ThFe$_{2}$Ge$_{2}$ in I4/mmm, No. 139, double counting: fixed, bands: r2scan, kelvin: 600 / r2SCAN+DMFT at 600 K with a fixed double counting, paramagnetic / DMFT gap in the paramagnetic phase 0.0 eV / largest dynamically screened local magnetic moment along a single axis in the paramagnetic phase (DMFT) 0.67 μ_B / largest DMFT instantaneous local moment m$_{inst}$ along the spin quantisation axis 1.90 μ_B